When BaHSBr in Cm is calculated with r2SCAN+rVV10, the conventional cell volume is 235.0 Å³, the number of atoms in the cell is 8 and the volume per atom is 29.38 Å³.
We ran DFT-LDA on InYN$_{2}$ in R$\bar{3}$m and found that its conventional cell volume (hexagonal axes, 12 atoms) is 156.3 Å³.
We ran optB88-vdW on AlIn$_{3}$P$_{4}$ in R3m and found that its conventional cell volume (hexagonal axes) is 603.4 Å³, its number of atoms in the cell is 24 and its volume per atom is 25.14 Å³.
We ran DFT (PBEsol) on Al$_{2}$In$_{3}$P$_{3}$Sb$_{2}$ in Imm2 and found that its cell volume is 532.6 Å³ and its number of atoms in the cell is 20.
We ran DFT (r2SCAN) on Al$_{2}$Ga$_{3}$N$_{5}$ in I$\bar{4}$m2 and found that its conventional cell volume is 219.8 Å³ and its number of formula units Z is 2.
We ran SevenNet-0 (machine-learned potential) on NbNaK$_{2}$Se$_{4}$ in I$\bar{4}$2m and found that its unit-cell volume is 497.9 Å³ and its number of atoms in the cell is 16.
We ran EAM (force field) on Cu$_{2}$TiZr in P4mm and found that its cell volume V (12 atoms) is 184.1 Å³.
We ran hybrid DFT (HSE06) on Ag2GeSiS4 in Fmm2 and found that its unit cell volume (32 atoms) is 695.7 Å³.
When rock-salt SrO in Fm-3m is calculated with WC, the cell volume is 134.6 Å³ and the number of formula units Z is 4.
We ran r2SCAN+rVV10 on Al4As2Se3 in Cmc21 and found that its unit cell volume (Z = 4) is 867.2 Å³.
When Cr$_{2}$LaSi$_{2}$C in P4/mmm is calculated with DFT (r2SCAN), the volume of the conventional unit cell is 89.94 Å³ and the number of formula units Z is 1.
We ran B3LYP on GaB3N4 in P-43m and found that its conventional cell volume (8 atoms) is 57.93 Å³.
We ran PBE+D3(BJ) on CdSn5O6 in Pm and found that its unit cell volume (12 atoms) is 208.1 Å³.
When lanthanum cobalt oxide (LaCoO$_{3}$) in Imma is calculated with SevenNet-l3i5 (machine-learned potential), the volume of the conventional unit cell (Z = 4) is 240.6 Å³.
We ran DFT (r2SCAN) on InAuNb$_{9}$ in I4mm and found that its cell volume is 402.8 Å³ and its number of atoms in the cell is 22.
When Sr6SnO8 in Fm-3m is calculated with hybrid DFT (HSE06), the unit-cell volume (Z = 4) is 1036 Å³.
When iron palladium (FePd) in Pm$\bar{3}$m is calculated with MACE-MPA-0 (machine-learned potential) (remark: not the ground state), the unit cell volume is 28.70 Å³ and the number of atoms in the cell is 2.
When ZnLiAsS$_{4}$ in I$\bar{4}$ is calculated with DFT (r2SCAN), the unit cell volume (Z = 2) is 312.5 Å³.
We ran DFT (PBEsol) on InBSb2 in P3m1 and found that its volume of the conventional unit cell (4 atoms) is 100.8 Å³.
We ran r2SCAN+U on MnRb$_{2}$SbF$_{6}$ in I4/mmm and found that its unit-cell volume (20 atoms) is 380.0 Å³.
When In$_{2}$CuAgPd$_{3}$Ni in Pm is calculated with SevenNet-0 (machine-learned potential), the conventional cell volume is 128.1 Å³ and the number of atoms in the cell is 8.
When B$_{3}$Sb$_{2}$As in Imm2 is calculated with DFT (r2SCAN), the unit cell volume is 199.2 Å³, the number of atoms in the cell is 12 and the volume per atom is 16.60 Å³.
When Sc$_{3}$Li$_{3}$Ge$_{2}$As in P$\bar{6}$2m is calculated with DFT (r2SCAN), the volume of the unit cell (9 atoms) is 157.2 Å³.
We ran DFT (PBEsol) on Ca2Ag in P-62m and found that its unit cell volume is 264.1 Å³ and its number of formula units Z is 3.